[r2SCAN with HSE06 band edges] TaInSr2O6 (P2_1/c, no. 14), point defect V_In: unpaired electrons (charge +3) = 0.00, unpaired electrons (charge +1) = 0.00, unpaired electrons (charge -2) = 1, unpaired electrons (charge -3) = 0.00
[r2SCAN+rVV10 with HSE06 band edges] Nb3TeI7 (P3m1, no. 156), point defect O_I, Wyckoff 3d, x = 0.83, y = 0.17, z = 0.74: unpaired electrons (charge +1) = 0.00, unpaired electrons (charge 0) = 1, unpaired electrons (charge -1) = 0.00
[r2SCAN with HSE06 band edges] Lu3AlO6 (Cmc21), interstitial Al: unpaired electrons (charge +3) = 0.00, unpaired electrons (charge +2) = 1, unpaired electrons (charge +1) = 0.00, unpaired electrons (charge 0) = 1
[r2SCAN with HSE06 band edges] Au3ScO6 (P-1), F on O's site, site 2i at 0.24 0.69 0.15 (remark: further charges may be stable): unpaired electrons (charge +1) = 0.00, unpaired electrons (charge 0) = 1
[r2SCAN with HSE06 band edges] Ag4P2S7 (C2/c), As on S's site, site 4e at 0 -0.0 0.25: unpaired electrons (charge +1) = 0.00, unpaired electrons (charge 0) = 1, unpaired electrons (charge -1) = 0.00
[r2SCAN with HSE06 band edges] Al2SrS4 (Fddd, no. 70), point defect Mg_Al, Wyckoff site 32h, x = 0.08, y = 0.3, z = 0.25 (remark: further charges may be stable): unpaired electrons (charge +3) = 0.00, unpaired electrons (charge +1) = 0.00, unpaired electrons (charge 0) = 1, unpaired electrons (charge -1) = 0.00
[r2SCAN with HSE06 band edges] InTa(PO4)2(SO4) (Cc), interstitial H: unpaired electrons (charge +1) = 0.00, unpaired electrons (charge 0) = 1, unpaired electrons (charge -1) = 0.00
[r2SCAN with HSE06 band edges] KNa2YSi6O15 (Imma), K vacancy (remark: further charges may be stable): unpaired electrons (charge 0) = 1, unpaired electrons (charge -1) = 0.00
[r2SCAN with HSE06 band edges] BiAgSCl2 (Cmcm, no. 63), point defect F_S: unpaired electrons (charge +1) = 0.00, unpaired electrons (charge 0) = 1, unpaired electrons (charge -1) = 0.00
[r2SCAN with HSE06 band edges] smithsonite (ZnCO3), point defect Al_Zn (remark: further charges may be stable): unpaired electrons (charge +1) = 0.00, unpaired electrons (charge 0) = 1
[r2SCAN with HSE06 band edges] coesite (SiO2) (C2/c, no. 15), point defect Fe_Si, crystallographic site 8f, atomic coordinates (0.22, 0.41, 0.46): unpaired electrons (charge +1) = 3, unpaired electrons (charge 0) = 4, unpaired electrons (charge -1) = 5, unpaired electrons (charge -2) = 4
[r2SCAN with HSE06 band edges] 2H delafossite CuYO2, point defect V_Y (remark: further charges may be stable): unpaired electrons (charge -2) = 1, unpaired electrons (charge -3) = 0.00
[r2SCAN+rVV10 with HSE06 band edges] 2H-MoSe2, point defect V_Mo: unpaired electrons (charge +1) = 3, unpaired electrons (charge -1) = 3
[r2SCAN with HSE06 band edges] Mg2Ge3O8 (C2/m), Li on Mg's site (remark: further charges may be stable): unpaired electrons (charge 0) = 1, unpaired electrons (charge -1) = 0.00
[r2SCAN+rVV10 with HSE06 band edges] C10H14Cu2I2N4Se2 (P21/c), I vacancy: unpaired electrons (charge +1) = 0.00, unpaired electrons (charge 0) = 1, unpaired electrons (charge -1) = 0.00
[r2SCAN with HSE06 band edges] V2Mg2O7 (P-1, no. 2), point defect Mg_i (remark: further charges may be stable): unpaired electrons (charge +2) = 0.00, unpaired electrons (charge +1) = 1, unpaired electrons (charge 0) = 2
[r2SCAN with HSE06 band edges] Zn3MgO4 (Pmn2_1, no. 31), point defect V_Mg (remark: further charges may be stable): unpaired electrons (charge +2) = 2, unpaired electrons (charge -1) = 1, unpaired electrons (charge -2) = 0.00
[r2SCAN with HSE06 band edges] SnLa2S5 (Pbam, no. 55), point defect Mn_Sn (remark: further charges may be stable): unpaired electrons (charge 0) = 3, unpaired electrons (charge -1) = 4
[r2SCAN with HSE06 band edges] Be2Ge2As3P (C2, no. 5), point defect V_Ge (remark: further charges may be stable): unpaired electrons (charge +1) = 1, unpaired electrons (charge 0) = 0.00
[r2SCAN with HSE06 band edges] SrS3 (P-42_1m, no. 113), point defect P_S, 2c site (0, 0.5, 0.19) (remark: further charges may be stable): unpaired electrons (charge 0) = 1, unpaired electrons (charge -1) = 0.00
[r2SCAN+rVV10 with HSE06 band edges] Zn2TeSe (Cm, no. 8), point defect Te_i: unpaired electrons (charge +2) = 0.00, unpaired electrons (charge +1) = 1, unpaired electrons (charge 0) = 0.00
[r2SCAN with HSE06 band edges] normal spinel Al2MgO4, vanadium at the Mg position: unpaired electrons (charge +3) = 0.00, unpaired electrons (charge +2) = 1, unpaired electrons (charge +1) = 2, unpaired electrons (charge 0) = 3
[r2SCAN with HSE06 band edges] Cu3Ag3P2S8 (P1, no. 1), point defect Cl_S, site at 0.4 0.5 0.78, multiplicity 1, Wyckoff letter a: unpaired electrons (charge +1) = 0.00, unpaired electrons (charge 0) = 1, unpaired electrons (charge -1) = 0.00
[r2SCAN+rVV10 with HSE06 band edges] Sr3Si2As4 (C2/c), Sn on As's site, site 8f at 0.25 0.2 0.28: unpaired electrons (charge +1) = 0.00, unpaired electrons (charge 0) = 1, unpaired electrons (charge -1) = 0.00